lanthanum platinum antimonide (LaPtSb) [F-43m, cubic] by PBEsol => Hill shear modulus 33.14 GPa, VRH-averaged elastic modulus E 89.25 GPa, elastic stiffness c11 167.2 GPa, elastic stiffness c12 61.91 GPa, elastic stiffness c44 24.09 GPa
Zr-Sc-Pd compound ZrScPd16 [C2/m, monoclinic] by PET-MAD-S 1.6 (machine-learned potential) => Hill shear modulus 52.00 GPa, VRH-averaged elastic modulus E 140.4 GPa, maximum zone-centre phonon frequency ω_max of the modelled cell 213.2 cm-1, ΔE_mix vs. I4/mmm ScPd8 and I4/mmm ZrPd8 -0.853 meV per atom, isotropic Poisson ratio (VRH) 0.350, polycrystalline longitudinal elastic wave velocity vl 4.524 km/s
SrMnAlIn2 [P4/mmm] by PET-OMat-S (machine-learned potential) (remark: not the ground state) => Hill shear modulus 28.79 GPa, VRH-averaged elastic modulus E 73.19 GPa, elastic stiffness c11 163.5 GPa, elastic stiffness c12 -4.36 GPa, elastic stiffness c13 1.10 GPa, elastic stiffness c33 157.3 GPa
Fe-Co-Zn compound FeCo2Zn [Fm-3m, cubic] by PET-OMat-S (machine-learned potential) => Hill shear modulus 73.44 GPa, VRH-averaged elastic modulus E 193.0 GPa, isotropic Poisson ratio (VRH) 0.314
tungsten tantalum carbide (W2Ta2C3) [C2/m, monoclinic] by PET-OMat-S (machine-learned potential) => Hill shear modulus 149.9 GPa, VRH-averaged elastic modulus E 381.9 GPa, isotropic Poisson ratio (VRH) 0.274, polycrystalline longitudinal elastic wave velocity vl 5.630 km/s, isotropic aggregate VS 3.142 km/s, Debye temperature from elastic constants 455.4 K
Ag-Cu compound AgCu [P4/mmm, tetragonal] by SevenNet-l3i5 (machine-learned potential) => Hill shear modulus 26.50 GPa, VRH-averaged elastic modulus E 73.41 GPa, elastic stiffness c11 128.3 GPa, elastic stiffness c12 89.89 GPa, elastic stiffness c13 100.8 GPa, elastic stiffness c33 119.8 GPa
LaGeNO2 [Imma, orthorhombic] by MACE-MPA-0+D3(BJ) (machine-learned potential) => Hill shear modulus 85.14 GPa, VRH-averaged elastic modulus E 217.8 GPa, isotropic Poisson ratio (VRH) 0.279, polycrystalline longitudinal elastic wave velocity vl 6.188 km/s, isotropic aggregate VS 3.425 km/s, Debye temperature from elastic constants 499.2 K
Al4P3As [P-4m2, tetragonal] by GFN1-xTB (tight binding) => Hill shear modulus 35.47 GPa, VRH-averaged elastic modulus E 90.94 GPa, elastic stiffness c11 124.9 GPa, elastic stiffness c12 29.96 GPa, elastic stiffness c13 53.96 GPa, elastic stiffness c33 100.3 GPa
W-Cu-Al compound WCuAl4 [I4/mmm, tetragonal] by PET-MAD-S 1.6 (machine-learned potential) => Hill shear modulus 53.92 GPa, VRH-averaged elastic modulus E 137.7 GPa, elastic stiffness c11 122.5 GPa, elastic stiffness c12 90.09 GPa, elastic stiffness c13 68.73 GPa, elastic stiffness c33 255.0 GPa
Sr2SeF2 [I4/mmm, tetragonal] by PET-MAD-S 1.6+D3(BJ) (machine-learned potential) => Hill shear modulus 31.57 GPa, VRH-averaged elastic modulus E 79.38 GPa, elastic stiffness c11 128.8 GPa, elastic stiffness c12 6.67 GPa, elastic stiffness c13 26.69 GPa, elastic stiffness c33 113.0 GPa
calcium tantalum oxide (CaTa2O6) [C2/m, monoclinic] by PBEsol => Hill shear modulus 53.81 GPa, VRH-averaged elastic modulus E 137.8 GPa, isotropic Poisson ratio (VRH) 0.280, polycrystalline longitudinal elastic wave velocity vl 5.128 km/s, isotropic aggregate VS 2.834 km/s
beryllium cadmium lead arsenide (BeCdPb2As4) [I-4, tetragonal] by PET-OMAD-S (machine-learned potential) => Hill shear modulus 20.56 GPa, VRH-averaged elastic modulus E 54.43 GPa, elastic stiffness c11 67.90 GPa, elastic stiffness c12 41.45 GPa, elastic stiffness c13 43.11 GPa, elastic stiffness c33 71.70 GPa
silver indium aluminum selenide (AgIn4AlSe8) [P-42m, tetragonal] by SevenNet-l3i5 (machine-learned potential) => Hill shear modulus 12.97 GPa, VRH-averaged elastic modulus E 33.03 GPa, elastic stiffness c11 38.70 GPa, elastic stiffness c12 21.19 GPa, elastic stiffness c13 17.56 GPa, elastic stiffness c33 30.80 GPa
Co-Al-Sn compound CoAlSn [Pnma, orthorhombic] by PET-OMat-S (machine-learned potential) => Hill shear modulus 56.56 GPa, VRH-averaged elastic modulus E 142.2 GPa, isotropic Poisson ratio (VRH) 0.257, polycrystalline longitudinal elastic wave velocity vl 5.075 km/s, isotropic aggregate VS 2.901 km/s, Debye temperature from elastic constants 374.3 K
Rh-Ni-Pd compound RhNi3Pd2 [P4/mmm, tetragonal] by MACE-MPA-0 (machine-learned potential) => Hill shear modulus 80.04 GPa, VRH-averaged elastic modulus E 210.1 GPa, elastic stiffness c11 304.7 GPa, elastic stiffness c12 103.3 GPa, elastic stiffness c13 158.9 GPa, elastic stiffness c33 231.4 GPa
magnesium gallium sulfide (MgGa2S4) [Cmcm, orthorhombic] by SevenNet-0 (machine-learned potential) => Hill shear modulus 30.13 GPa, VRH-averaged elastic modulus E 79.86 GPa, isotropic Poisson ratio (VRH) 0.325, polycrystalline longitudinal elastic wave velocity vl 5.515 km/s, isotropic aggregate VS 2.806 km/s, Debye temperature from elastic constants 356.6 K
C6H9GaF3NO [P21/c, monoclinic] by rVV10 => Hill shear modulus 7.04 GPa, VRH-averaged elastic modulus E 18.33 GPa, isotropic Poisson ratio (VRH) 0.302
B3PAsSb [P3m1, trigonal] by PET-MAD-S 1.6 (machine-learned potential) => Hill shear modulus 110.8 GPa, VRH-averaged elastic modulus E 260.5 GPa, elastic stiffness c11 291.9 GPa, elastic stiffness c12 65.10 GPa, elastic stiffness c13 39.65 GPa, elastic stiffness c33 331.5 GPa
In2SbBi [I-42d, tetragonal] by PET-OMAD-S (machine-learned potential) => Hill shear modulus 18.04 GPa, VRH-averaged elastic modulus E 46.46 GPa, elastic stiffness c11 52.55 GPa, elastic stiffness c12 29.07 GPa, elastic stiffness c13 28.44 GPa, elastic stiffness c33 51.30 GPa
Ag2CuRbTeSe [Cm, monoclinic] by MACE-MPA-0 (machine-learned potential) => Hill shear modulus 6.26 GPa, VRH-averaged elastic modulus E 15.95 GPa, maximum zone-centre phonon frequency ω_max of the modelled cell 286.1 cm-1, ΔE_mix vs. P3m1 RbCu3TeSe and P3m1 RbAg3TeSe -0.397 meV per atom, isotropic Poisson ratio (VRH) 0.275, polycrystalline longitudinal elastic wave velocity vl 2.069 km/s
L12 SnPd3 [Pm-3m, cubic] by PET-OMAD-S (machine-learned potential) => Hill shear modulus 63.54 GPa, VRH-averaged elastic modulus E 169.4 GPa, elastic stiffness c11 235.3 GPa, elastic stiffness c12 136.1 GPa, elastic stiffness c44 75.03 GPa, isotropic Poisson ratio (VRH) 0.333
Ba-Ca-Ag-Au compound BaCaAgAu2 [I-4m2, tetragonal] by PET-OMAD-S (machine-learned potential) => Hill shear modulus 17.31 GPa, VRH-averaged elastic modulus E 46.53 GPa, elastic stiffness c11 61.31 GPa, elastic stiffness c12 44.81 GPa, elastic stiffness c13 38.71 GPa, elastic stiffness c33 82.97 GPa
RbPbSbBr6 [P312] by PBEsol => Hill shear modulus 3.14 GPa, VRH-averaged elastic modulus E 8.50 GPa, elastic stiffness c11 20.08 GPa, elastic stiffness c12 14.14 GPa, elastic stiffness c13 7.55 GPa, elastic stiffness c33 7.68 GPa
magnesium cadmium mercury sulfide (MgCd2HgS4) [Pm, monoclinic] by PET-MAD-S 1.6 (machine-learned potential) => Hill shear modulus 15.88 GPa, VRH-averaged elastic modulus E 43.70 GPa, isotropic Poisson ratio (VRH) 0.376, polycrystalline longitudinal elastic wave velocity vl 4.067 km/s, isotropic aggregate VS 1.814 km/s, Debye temperature from elastic constants 208.8 K
barium lanthanum sulfide (BaLa5S8) [I-4, tetragonal] by PET-OMat-S (machine-learned potential) => Hill shear modulus 30.64 GPa, VRH-averaged elastic modulus E 79.41 GPa, elastic stiffness c11 115.3 GPa, elastic stiffness c12 38.45 GPa, elastic stiffness c13 38.12 GPa, elastic stiffness c33 123.4 GPa
CaTiNiAs2 [I-4m2] by PET-OMat-S (machine-learned potential) => Hill shear modulus 19.30 GPa, VRH-averaged elastic modulus E 52.79 GPa, elastic stiffness c11 107.8 GPa, elastic stiffness c12 61.00 GPa, elastic stiffness c13 50.10 GPa, elastic stiffness c33 75.92 GPa
CuAl2AsS2 [I-4m2] by PET-OMAD-S (machine-learned potential) => Hill shear modulus 32.54 GPa, VRH-averaged elastic modulus E 86.08 GPa, elastic stiffness c11 139.3 GPa, elastic stiffness c12 42.67 GPa, elastic stiffness c13 65.89 GPa, elastic stiffness c33 101.5 GPa
Rb2Zn2OSeS [Cm] by MACE-MPA-0 (machine-learned potential) => Hill shear modulus 12.26 GPa, VRH-averaged elastic modulus E 31.34 GPa, maximum zone-centre phonon frequency ω_max of the modelled cell 593.9 cm-1, ΔE_mix vs. C2/m Rb2Zn2OS2 and C2/m Rb2Zn2OSe2 3.627 meV per atom, isotropic Poisson ratio (VRH) 0.278, polycrystalline longitudinal elastic wave velocity vl 3.081 km/s
Rb2AsGeH [P21/m, monoclinic], in the Rb2AsSnH lattice by PET-MAD-S 1.6 (machine-learned potential) => Hill shear modulus 9.56 GPa, VRH-averaged elastic modulus E 22.51 GPa, isotropic Poisson ratio (VRH) 0.177, polycrystalline longitudinal elastic wave velocity vl 2.696 km/s, isotropic aggregate VS 1.689 km/s, Debye temperature from elastic constants 175.1 K
GaCdSbSe [R3m, rhombohedral] by PET-OMat-S (machine-learned potential) => Hill shear modulus 20.14 GPa, VRH-averaged elastic modulus E 52.15 GPa, elastic stiffness c11 72.11 GPa, elastic stiffness c12 28.38 GPa, elastic stiffness c13 24.34 GPa, elastic stiffness c33 83.23 GPa
Ti8Fe6CoIr [I4/mmm] by PET-OMat-S (machine-learned potential) => Hill shear modulus 78.57 GPa, VRH-averaged elastic modulus E 205.8 GPa, elastic stiffness c11 279.9 GPa, elastic stiffness c12 121.9 GPa, elastic stiffness c13 131.3 GPa, elastic stiffness c33 292.6 GPa
Al3P2As [P3m1] by GFN1-xTB (tight binding) => Hill shear modulus 34.53 GPa, VRH-averaged elastic modulus E 88.83 GPa, elastic stiffness c11 123.6 GPa, elastic stiffness c12 46.45 GPa, elastic stiffness c13 38.03 GPa, elastic stiffness c33 131.4 GPa